Q: What does r²SCAN give for NaTcRhP2 in I-4m2, #119?
A: The conventional cell volume (Z = 2) is 156.9 Å³ and the volume per atom is 15.69 Å³.